DFT (PBEsol) predicts that AcRu2Ga2 (I4/mmm, No. 139) has a magnetic moment per atom of 0.0 μB/atom.
r2SCAN meta-GGA predicts that BeZnS2 (P-4m2, No. 115) (-3.6% axial strain along [100] at fixed cross-section) has a calculated direct gap Eg,dir of 3.368 eV.
r2SCAN meta-GGA gives Ca3Y5P4 (R-3m, No. 166) a highest zone-centre vibrational wavenumber excluding the longitudinal-optical (LO) shift of 322 cm⁻¹, a lowest optic-mode frequency ω_opt,min of 38 cm⁻¹ and a Ca vibrational wavenumber (in phase with its own images) of 82 cm⁻¹.
DFT (PBEsol) gives B2 TaMo an average DOS within approximately ±0.2 eV of the Fermi level of 0.583 states/eV per atom, an isotropic shear modulus μ (Hill approximation) of 90.65 GPa, a modulus of elasticity (Hill average) of 242.5 GPa, an elastic modulus C11 of 414.2 GPa, an elastic modulus C12 of 166.0 GPa and an elastic modulus C44 of 73.32 GPa.
DFT (PBEsol) predicts that chalcopyrite-type LiPN2 (-1% uniaxial strain parallel to [100]) has a calculated direct gap Eg,dir of 4.522 eV.
DFT (PBEsol) gives La2ThAl (Cmcm, No. 63) a resistivity of a square wire of width 8 nm at room temperature of 154.4 uOhm cm.
r2SCAN+rVV10, harmonic gives chalcopyrite-type ZGP (element: Ge) a single-axis r.m.s. atomic displacement √⟨u²⟩ of Ge at T = 298 K (r2SCAN with van der Waals correction) of 0.078 Å.
VASP (PBEsol with hybrid band edges) predicts that GaSb doped to 10^18.85 cm⁻³ with zinc, grown at 625 °C in 10^−3 bar of hydrogen with the anion chemical potential a fraction 1 of the way from the anion-poor to the anion-rich limit, and subsequently annealed at 500 °C (remark: in holes, at the solubility limit) has a base-10 logarithm of the doping limit per cm³ of 20.43.